| Crystal | Space group | System | Functional | Remark | Result |
|---|---|---|---|---|---|
| LiTl2AlF6 | Fm-3m | - | HSE06 hybrid DFT | - | density 6.621 g/cm³; mean distance to the nearest neighbour 2.098 Å; lattice constant a 8.235 Å; mean distance from the Li site to its 6 nearest neighbours 2.281 Å |
| BaGa2SiS6 | P1 | - | r2SCAN meta-GGA | signs depend on the cell's orientation | ions' part of the Pockels coefficient (r33) -1.63 pm/V; ions' part of the Pockels coefficient (r11) -0.83 pm/V; ions' part of the Pockels coefficient (r43) 0.68 pm/V; ions' part of the Pockels coefficient (r21) 1.00 pm/V; ions' part of the Pockels coefficient (r32) 0.56 pm/V; ions' part of the Pockels coefficient (r62) 0.86 pm/V |
| Rb2LiRhBr6 | P-3m1 | - | PBEsol+DMFT | - | theoretical band gap 1.8 eV |
| Pd6AgBi | P4/mmm | - | r2SCAN meta-GGA | - | shear modulus 33.0 GPa; Young's modulus 92.2 GPa; Poisson ratio 0.40; density 12.2 g/cm³; hydrostatic bulk modulus 152 GPa; universal anisotropy index 3.4 |
| Pb4Sn2S2Te3Se | C2 | - | HSE12 | doubtful | hole mass (harmonic mean over directions) 0.126 m_e |
| CaLa2CoO6 | P-1 | - | r²SCAN+U | - | effective density of valence states at 300 K 2.1e+20 per cm³; distance to the next valence band of its spin 0.00 eV; distance to the valence top of the other spin 0.05 eV |
| ScAu4Zn6 | P-6m2 | - | r2SCAN meta-GGA | - | mean Bader basin volume (Sc) 12.6 Å³; mean Bader basin volume (Au) 23.8 Å³; mean Bader basin volume (Zn) 13.5 Å³ |
| FeCo5 | Cmmm | - | r²SCAN with spin–orbit coupling | - | magnetic anisotropy constant 0.26 MJ/m³; magnetic anisotropy energy 0.018 meV per magnetic atom; magnetic anisotropy field 0.31 T; magnetic hardness parameter 0.27; bound on the energy product 439 kJ/m³; spin magnetisation 2.10 T |
| bcc W(110) on top of TiSi2(010) [Fddd] | - | - | r²SCAN+rVV10 | - | work of separation 4.37 J/m²; shortest distance across 2.42 Å; contact potential 0.46 eV |
| La4Cu3Sb8 | I-42m | - | r²SCAN+rVV10 | - | magnetic moment 0.0 μB per atom |
| BaSrZnTeO6 | Cm | - | DFT (PBEsol) | - | volume 13 Å³ per atom |
| Ra3MnN3 | P6_3/m | - | r²SCAN+rVV10 | - | states at the Fermi level 0.27 per eV per atom |
| Mg2SnSiAs4 | I-4 | - | r²SCAN+rVV10 shifted to the HSE06 gap | - | refractive index at 589 nm (across c) 3.58; refractive index at 589 nm (along c) 3.69 |
| ZrTa2C2 | Immm | - | r2SCAN meta-GGA | - | quadrupole coupling size (Ta) 2415 MHz; highest NQR line (Ta) 509 MHz; field gradient Vzz (C) -0.75 ×10²¹ V/m²; field gradient's asymmetry (C) 0.05 |
| Li16Nb2ON8 | R-3 | - | r2SCAN meta-GGA | - | electron effective mass 1.20 electron masses |
| Ca2HgSn | Fm-3m | - | r²SCAN shifted to the HSE06 gap | - | refractive index at long wavelengths 8.76; electronic permittivity 76.7; refractive index at 589 nm 1.88; onset of direct absorption at 1 per μm 0.25 eV; theoretical onset above band gap 0.00 eV; onset of direct absorption at 10 per μm 0.46 eV |
| CrPSeS3 | C2/m | - | r²SCAN+rVV10 | - | mean phonon frequency (Cr) 232 cm-1; mean phonon frequency (P) 391 cm-1; mean phonon frequency (Se) 165 cm-1; mean phonon frequency (S) 256 cm-1 |
| In2Ga3P2As3 | Imm2 | - | optPBE-vdW | - | volume 25 Å³ per atom |
| ClF | P2_1/c | pressure: 6 GPa | rVV10 | without LO-TO splitting | highest zone-center phonon 612 cm⁻¹ |
| CrTeSe | C2/m | - | r²SCAN+rVV10 | - | states at Fermi level with spin-orbit coupling 0.48 per eV per atom |
| Ca3SO6 | R-3 | - | HSE06 hybrid DFT | - | theoretical band gap 6.2 eV |
| La3Cu2Si4 | C2/m | - | r2SCAN meta-GGA | - | reflectance (450 nm) 48 %; reflectance (550 nm) 50 %; reflectance (633 nm) 51 %; reflectance (650 nm) 51 % |
| Tl4PbI6 | Pbam | - | r²SCAN+rVV10 | - | mean Bader charge (Tl) 0.59 e; mean Bader charge (Pb) 1.00 e; mean Bader charge (I) -0.56 e |
| Zn2NBr | Pna2_1 | hole carriers | r²SCAN with spin–orbit coupling | - | Seebeck coefficient at 900 K (doping 1e+18 per cm³) 800 μV/K; Seebeck coefficient at 900 K (doping 1e+19 per cm³) 601 μV/K; Seebeck coefficient at 900 K (doping 1e+20 per cm³) 403 μV/K; Seebeck coefficient at 900 K (doping 1e+21 per cm³) 209 μV/K |
| IrOCl3 | P4_2/mnm | - | r²SCAN+rVV10 | - | largest spin moment within a sphere 0.13 μB |
| Si2Se | Cmcm | - | r²SCAN+D4 | - | barrier to sliding 4.36 meV/Å²; barrier to sliding, at the harder gap if there are two 4.36 meV/Å² |
| SbRh3 | Pm-3m | - | DFT (PBEsol) | - | formation energy -0.3 eV per atom |
| PbReO4F | C2/m | - | r²SCAN+rVV10 | - | formation energy -1.9 eV per atom |
| InAlAs2 | R3m | mobile electrons | r²SCAN with spin–orbit coupling | - | Seebeck coefficient at 300 K (doping 1e+18 per cm³) -183 μV/K; Seebeck coefficient at 300 K (doping 1e+19 per cm³) -59 μV/K; Seebeck coefficient at 300 K (doping 1e+20 per cm³) -63 μV/K |
| titanite-type CaAlSiO4F | - | Cl dopant on an O site (Cl_{O}), on the 8f position with (x, y, z) = (0.2, 0.43, 0.91) | HSE06 hybrid DFT | - | transition level above valence band (+1/-1) 5.66 eV; transition level below conduction band (+1/-1) 1.60 eV |
| Ba5Au2O2 | C2/m | - | r²SCAN+rVV10 | - | wavelength (dip in reflectance) 450 nm; reflectance (dip in reflectance) 7 % |
| antifluorite Li2O | - | under uniaxial strain of +1% in the [001] direction, other dimensions fixed | DFT (PBEsol) | - | mean distance to the nearest neighbour 1.992 Å; shortest distance from Li to its first shell of neighbours 1.992 Å; longest distance from Li to its first shell of neighbours 1.992 Å |